| Crystal | System | Method | Remark | Result |
|---|---|---|---|---|
| Im-3m W(110) on P42/nmc HfO2(100), fit 2 | - | r2SCAN+rVV10 with HSE06 band edges | this method failed a lab check: a barrier's change between two metals on one substrate | electron barrier 2.08 eV; hole barrier 4.23 eV |
| 1L antimonene in contact with tantalum(111) | - | r2SCAN+rVV10 with HSE06 band edges | the sheet didn't stay whole; this method failed a lab check: a barrier's change between two contacts, against spectra | electron barrier 1.133 eV; hole barrier 0.336 eV |
| Ga in place of Ge at the interface of NiGe(001) on Ge(001) | 1.03×10¹⁴ per cm² | DFT-HSE06 | the Fermi level reaches a band edge; an idealized interface; the same calculation in r2SCAN failed its lab check | electron barrier 0.70 eV; hole barrier 0.04 eV |
| tantalum nitride (10$\bar{1}$0) (P$\bar{6}$2m)/tin tungstate (010) (Pnna) interface | - | r2SCAN+rVV10 with HSE06 band edges | this method failed a lab check: a barrier's change between two metals on one substrate | electron barrier -0.0526 eV; hole barrier 1.83 eV |
| AlGaAs$_{2}$ channel with an a-Hf$_{0.8}$Pr$_{0.2}$O$_{1.63}$N$_{0.18}$ dielectric | - | r2SCAN with hybrid band edges | a learned potential made the glass; this method failed its lab check; 4f levels left out | electron barrier 1.237 eV; hole barrier 2.22 eV |
| chrome carbide (001) (Pnma)/aluminum antimonide (100) (F$\bar{4}$3m) interface | - | r2SCAN+rVV10 with HSE06 band edges | this method failed a lab check: a barrier's change between two metals on one substrate | electron barrier 0.79 eV; hole barrier 0.77 eV |
| lanthanum bismuthide (100) (Fm$\bar{3}$m)/BaMg$_{2}$Sb$_{2}$(10$\bar{1}$1) (P$\bar{3}$m1) interface | - | r2SCAN+rVV10 with HSE06 band edges | this method failed a lab check: a barrier's change between two metals on one substrate | electron barrier 0.745 eV; hole barrier 0.421 eV |
| molybdenum ditelluride (001) (P2$_{1}$/m)/SiGe(110) (F$\bar{4}$3m) interface | - | r2SCAN+rVV10 with HSE06 band edges | this method failed a lab check: a barrier's change between two metals on one substrate | electron barrier 0.58 eV; hole barrier 0.43 eV |
| Al substituting for Ge or Si at the CoSi$_{2}$(001)/Si$_{0.5}$Ge$_{0.5}$(001) interface | 1.62×10¹⁴ per cm² | DFT-r2SCAN | an idealized interface; this method failed its lab check | electron barrier 0.53 eV; hole barrier 0.07 eV |
| ZrRh$_{3}$(100) (Pm$\bar{3}$m)/zinc orthostannate (001) (Imma) [spinel (100)] interface | - | r2SCAN+rVV10 with HSE06 band edges | this method failed a lab check: a barrier's change between two metals on one substrate | electron barrier -0.07 eV; hole barrier 2.88 eV |
| actinium(111) (Fm$\bar{3}$m)/boron arsenide (111)A (F$\bar{4}$3m) interface, fit 2 | - | r2SCAN+rVV10 with HSE06 band edges | this method failed a lab check: a barrier's change between two metals on one substrate | electron barrier 1.07 eV; hole barrier 0.686 eV |
| hafnium(10$\bar{1}$0) (P6$_{3}$/mmc)/disilicon dinitride oxide (110) (Cmc2$_{1}$) interface | - | r2SCAN+rVV10 with HSE06 band edges | this method failed a lab check: a barrier's change between two metals on one substrate | electron barrier 3.11 eV; hole barrier 3.54 eV |
| Pa-3 PdSb2(110) on I-43d Th3Sb4(110) | - | r2SCAN+rVV10 with HSE06 band edges | this method failed a lab check: a barrier's change between two metals on one substrate | electron barrier -0.05 eV; hole barrier 0.18 eV |
| 1L gallium(II) sulfide in contact with zirconium nitride (100) | - | r2SCAN+rVV10 with HSE06 band edges | the sheet didn't stay whole; this method failed a lab check: a barrier's change between two contacts, against spectra | electron barrier 0.576 eV; hole barrier 2.698 eV |
| zinc oxide (10$\bar{1}$0)/TiIr interface | - | r2SCAN with HSE06 band edges | this method failed its lab check | electron barrier 0.04 eV; hole barrier 2.46 eV |
| boron arsenide (001)/titanium monosilicide interface | - | r2SCAN with HSE06 band edges | this method failed a lab check: a barrier's change between two contacts on one III–V crystal; this method failed a lab check: a barrier's change between two nitrides or other such compounds on Si or Ge | electron barrier 0.94 eV; hole barrier 0.82 eV |
| osmium(0001) coating on β-silicon nitride-structured silicon nitride (0001) | - | r2SCAN+rVV10 with HSE06 band edges | - | electron barrier 3.79 eV |
| aluminum phosphide (001)/PtIn$_{2}$ interface | - | r2SCAN with HSE06 band edges | this method failed its lab check | electron barrier 0.94 eV; hole barrier 1.32 eV |
| titanium disilicide (021) (Cmcm)/antimony selenide (101) (Pnma) interface | - | r2SCAN+rVV10 with HSE06 band edges | this method failed a lab check: a barrier's change between two metals on one substrate | electron barrier 0.35 eV; hole barrier 1.00 eV |
| bismuth(0001) coating on corundum-structured alumina(11$\bar{2}$0) | - | r2SCAN+rVV10 with HSE06 band edges | - | electron barrier 2.84 eV |
| tantalum arsenide (103) (I4$_{1}$md)/lanthanum oxyorthosilicate (100) (P2$_{1}$/c) interface | - | r2SCAN+rVV10 with HSE06 band edges | this method failed a lab check: a barrier's change between two metals on one substrate | electron barrier 2.42 eV; hole barrier 3.83 eV |
| B in place of Si at the interface of CoSi2(001) on Si(001), with half a plane of Co | 1.69×10¹⁴ per cm² | DFT-r2SCAN | another sort of site lies lower; the Fermi level reaches a band edge; an idealized interface; this method failed its lab check | electron barrier 0.80 eV; hole barrier -0.02 eV |
| Pt$_{3}$Ge(101) (I4/mcm)/rubidium fluoride (100) (Fm$\bar{3}$m) interface | - | r2SCAN+rVV10 with HSE06 band edges | this method failed a lab check: a barrier's change between two metals on one substrate | electron barrier 2.97 eV; hole barrier 4.77 eV |
| nickel monosilicide (001) (Pnma)/rubidium tetrafluoroaluminate (001) (P4/mbm) interface | - | r2SCAN+rVV10 with HSE06 band edges | this method failed a lab check: a barrier's change between two metals on one substrate | electron barrier 5.99 eV; hole barrier 3.67 eV |
| Tl(0001) on Li2SiO3(100) (lithium metasilicate structure) | - | r2SCAN+rVV10 with HSE06 band edges | - | electron barrier 3.32 eV |
| YAg(100) (Pm$\bar{3}$m)/calcium sulfate (010) (Cmcm) interface | - | r2SCAN+rVV10 with HSE06 band edges | this method failed a lab check: a barrier's change between two metals on one substrate | electron barrier 1.91 eV; hole barrier 6.31 eV |
| F-terminated diamond(110)/dizirconium silicide interface | - | r2SCAN with HSE06 band edges | this method failed its lab check | electron barrier 0.85 eV; hole barrier 4.45 eV |
| Nb$_{2}$Se$_{3}$(10$\bar{1}$) (P2$_{1}$/m)/Ag$_{2}$SiS$_{3}$(001) (P2$_{1}$/c) interface | - | r2SCAN+rVV10 with HSE06 band edges | this method failed a lab check: a barrier's change between two metals on one substrate | electron barrier 1.48 eV; hole barrier 1.03 eV |
| Y5Ge3 on ZnO(000-1) | - | r2SCAN with HSE06 band edges | this method failed its lab check | electron barrier 0.13 eV; hole barrier 2.37 eV |
| germanium(001)/YNi interface | - | r2SCAN with HSE06 band edges | this method failed its lab check | electron barrier 0.33 eV; hole barrier 0.32 eV |
| ditungsten boride (001) (I4/mcm)/BaB$_{2}$Se$_{6}$(001) (Cmce) interface | - | r2SCAN+rVV10 with HSE06 band edges | this method failed a lab check: a barrier's change between two metals on one substrate | electron barrier 0.79 eV; hole barrier 1.80 eV |
| Pnma TiB(001) on P3121 Te(10-10) | - | r2SCAN+rVV10 with HSE06 band edges | this method failed a lab check: a barrier's change between two metals on one substrate | electron barrier 0.28 eV; hole barrier 0.13 eV |